Calculated properties

When Ta2O5 (space group Cmmm, No. 65) ((010) plane strained biaxially by +0.8%) is calculated with r2SCAN meta-GGA, the longest distance from Ta to its first shell of neighbours is 2.193 Å and the strain normal to the (010) plane is -0.479 %.